Computed values

MS-PBEl gives CsKBiF$_{6}$ (space group No. 156) a volume of the unit cell of 187.6 Å³, a number of formula units Z of 1 and a volume per atom of 20.84 Å³.